DFT results

Calculations on rhombohedral Al4V3C6 (space group R-3m) with OFR2 yield a DOS near EF (about ±0.4 eV) of 0.361 states/eV per atom.
With PBEsol, we obtain for orthorhombic SrPdMnSi2 (space group F222) a DOS near EF (about ±0.4 eV) of 0.679 states/eV per atom, a near-EF spin polarization of -3.23 %, a highest Gamma-point phonon wavenumber of the calculated cell of 329.2 cm^-1 and a maximum local spin moment of 2.652 μB.
With r2SCAN, we obtain for Ti8V3CrIr4 (space group Pm-3m) a DOS near EF (about ±0.4 eV) of 0.607 states/eV per atom, a near-EF spin polarization of -68.50 % and a maximum local spin moment of 1.984 μB.
With PBEsol, we obtain for a neutral Y interstitial in cubic Y3ZrO (space group Pm-3m) (40-atom cell) a DOS near EF (about ±0.4 eV) of 0.984 states/eV per atom.